First-principles data

| formula | space group | system | theory | calculated band-gap energy [eV] |
|---|---|---|---|---|
| LaSbTe | Pnma, No. 62 | - | HSE | 0.4 |
| CaBaPCl | R3m, No. 160 | - | r²SCAN+rVV10 | 1.5 |
| La2O2Se (lanthanum oxyselenide) | P63/mmc, No. 194 | - | HSE | 3.2 |
| Cs4Sn2Cl4IBr3 | Amm2 | - | DD-RSH-CAM | 2.8 |
| GaPd2La | R-3m, No. 166 | on the lattice of LaPd2Sn | GGA-PBEsol | 0.0 |
| MoTiS2Se2 | P3m1, No. 156 | +1.5% uniaxial strain along [11-20] | r²SCAN+D3(BJ) | 0.0 |
| Cs5KBi2 | P-6m2 | - | HSE | 0.3 |
| SbNS2F6 | C2/m, No. 12 | at 2 GPa | HSE06+D3 | 3.5 |